r2SCAN+rVV10 run on N2H4·H2O (P3_121) finished: unit cell volume (27 atoms) = 209.0 Å³, volume per atom = 7.740 Å³
r2SCAN+rVV10 run on CsGe8Nb32Te32 (P4/m) finished: unit cell volume = 2135 Å³, number of formula units Z = 1
PBEsol run on ZrNbMo2N4 (Pmm2) finished: unit cell volume = 83.00 Å³, number of atoms in the cell = 8
r2SCAN run on U6Fe16Si7 (Fm-3m) finished: unit cell volume (116 atoms) = 1683 Å³
PBEsol run on In2Ga3AsP4 (R3m) finished: unit cell volume (hexagonal axes) = 680.5 Å³, number of atoms in the cell = 30
LDA run on GaAlTe2 (I4/mcm) finished: unit cell volume = 410.9 Å³, number of formula units Z = 4, volume per atom = 25.68 Å³
PBEsol run on K2In2As2O (C2/m) finished: unit cell volume = 355.7 Å³, number of formula units Z = 2, volume per atom = 25.40 Å³
r2SCAN run on Ti3Re8Al (P3m1) finished: unit cell volume = 192.2 Å³, number of formula units Z = 1
HSE06 run on Li2PtBr6 (Fm-3m) finished: unit cell volume (36 atoms) = 1050 Å³, volume per atom = 29.17 Å³
SevenNet-0+D3(BJ) (machine-learned potential) run on LiBiO3 (R-3c) finished: unit cell volume (hexagonal axes, Z = 6) = 370.1 Å³
WC run on Pd2PtHg2O8 (C2/m) finished: unit cell volume = 337.4 Å³, number of formula units Z = 2
PBEsol run on pyrite-type OsS2 (Pa-3) finished: unit cell volume (Z = 4) = 175.9 Å³